Calculated properties

ordered Ge$_{0.25}$Si$_{0.75}$ (space group R3m)
functional: PET-OMAD-S (machine-learned potential)
unit cell volume (hexagonal axes, 12 atoms): 247.2 Å³
volume per atom: 20.60 Å³

In$_{4}$Ga$_{2}$Sb$_{5}$As (space group P3m1)
functional: r2SCAN
unit cell volume (12 atoms): 383.7 Å³

Cd$_{2}$Sc$_{2}$InGaO$_{8}$ (space group C2/m)
functional: PBE
unit cell volume: 373.5 Å³
number of formula units Z: 2

V$_{3}$Mn$_{4}$Ga (space group R$\bar{3}$m)
functional: r2SCAN
unit cell volume (hexagonal axes, 24 atoms): 325.9 Å³
volume per atom: 13.58 Å³

SrThCl$_{6}$ (space group R$\bar{3}$)
functional: HSE06
unit cell volume (hexagonal axes, Z = 3): 829.4 Å³

Mo$_{3}$Rh (space group P6$_{3}$/mmc)
functional: PET-OMat-S (machine-learned potential)
unit cell volume: 122.8 Å³
number of formula units Z: 2

Mg$_{5}$InSn$_{2}$ (space group Immm)
functional: r2SCAN
unit cell volume (16 atoms): 380.3 Å³

HfTi$_{3}$N$_{4}$ (space group I4/mmm)
functional: GFN1-xTB (tight binding)
unit cell volume: 150.1 Å³
number of formula units Z: 2